Calculations on Ba2CdB2O6 (space group C2/m) (+2% uniaxial strain along [010]) with r2SCAN meta-GGA yield an E_strain of 2.694 meV per atom and a stress along the uniaxial loading direction (positive for tension) of 3.152 GPa.

With r2SCAN meta-GGA, we obtain for Al₂Ga₂AgCu₃Te₈ (space group C2) (+1.6% biaxial strain in the (001) plane) an E_strain of 4.442 meV per atom and a mean in-plane stress (negative in compression) of 1.574 GPa.

With GGA-PBEsol, we obtain for RbYIn2Br6 (space group R3) (+1.6% biaxial strain in the (10-10) plane) an E_strain of 0.390 meV per atom and a mean in-plane stress (negative in compression) of 0.114 GPa.

Calculations on B₂PAs (space group P4̄m2) (+4.5% shear strain between [100] and [001]) with r2SCAN meta-GGA yield an E_strain of 13.99 meV per atom and a shear component of the stress tensor of 7.883 GPa.

Calculations on ordered AlP₀.₂Sb₀.₈ (space group I4̄) (+2.4% biaxial strain in the (001) plane) with PET-OMAD-S (machine-learned potential) yield an E_strain of 7.571 meV per atom and a mean in-plane stress (negative in compression) of 1.833 GPa.

Calculations on Fe₃B (space group I4̄2m) (-1.5% biaxial strain in the (001) plane) with PET-OMat-S (machine-learned potential) yield an E_strain of 4.649 meV per atom and a mean in-plane stress (negative in compression) of -5.204 GPa.

With r2SCAN meta-GGA, we obtain for Cd₅SSeTe₃ (space group R3m) (+1.6% uniaxial strain along [0001], other dimensions held) an E_strain of 1.903 meV per atom and a stress along the uniaxial loading direction (positive for tension) of 1.181 GPa.

Calculations on CdZnSeTe (space group P3m1) (-4.5% biaxial strain in the (0001) plane, other dimensions held) with r2SCAN meta-GGA yield an E_strain of 43.84 meV per atom and a mean in-plane stress (negative in compression) of -5.983 GPa.